{"formula": "BaBiO3", "sg": "Pm-3m", "case": "(100) surface, ending in half a plane of BiO2 over BaO", "xc": "DFT (r2SCAN)", "tensile surface stress τ averaged over in-plane directions [N/m]": 1.6}